DFT results

r²SCAN run on C2 Mo1 Tc2 (P63/mmc, No. 194) finished: atomic volume = 11 Å3/atom